Simulation summary

Ge5C3 (space group Cm), -1% biaxial strain in the (001) plane by LDA → atomic volume 13.6 Å³ per atom
Sn4Sb2AsSe (space group Fmm2) by r2SCAN+rVV10 → centre of gravity of the occupied Se 4p states with respect to the Fermi energy -3.21 eV
CuMn3Cl8 (space group C2/m) by HSE06 → computed minimum direct band gap 1.46 eV
TlNpH2Br8 (space group P-1) by r2SCAN+rVV10 → E_above_hull 45 meV atom⁻¹, cohesive energy 2.88 eV atom⁻¹, crystal density 4.76 g/cm³, formation energy with SOC -0.890 eV atom⁻¹
Cs3La2NpS6 (space group C2/m) by r2SCAN+rVV10 → hole eff. mass (a direction) 21 m₀, b-axis hole effective mass 26 m₀
Gd2Co7B3 (space group P6/mmm) by r2SCAN → E_above_hull 38 meV atom⁻¹, cohesive energy 5.26 eV atom⁻¹, crystal density 9.04 g/cm³
Nb6RuAl (space group Pm-3) by r2SCAN → 4d-projected local density of states at the Fermi level per eV per niobium atom 0.76, 4d-projected local density of states at the Fermi level per eV per ruthenium atom 0.25, 3p-projected local density of states at the Fermi level per eV per aluminum atom 0.14
Sc2MgAu6 (space group C2/m) by r2SCAN → N(E_F) with SOC 0.45 per eV per atom
β-lithium beryllium silicate by the RPA on formation and cohesion (on r2SCAN's orbitals) → E_coh (RPA) 5.44 eV atom⁻¹, RPA-calculated E_form -2.89 eV atom⁻¹
Mg3Zn5S7Se (space group P3m1), Cd substituting for Zn (site 5 of 5), 1 in 15 by HLE16 → computed widest DOS gap near the Fermi level E_F 3.162 eV, computed occupied-unoccupied gap 3.162 eV
Mg2AuZn3 (space group Fmmm) by r2SCAN → optical absorption per unit volume of a small spherical particle in water between 400 and 700 nm 11 μm²/μm³, optical absorption per unit volume of a small spherical particle in water between 700 and 1350 nm 2.5 μm²/μm³
Mn(OH)F (space group R3m) by r2SCAN+U+rVV10 → splitting between the top valence band and the next same-spin band 0.02 eV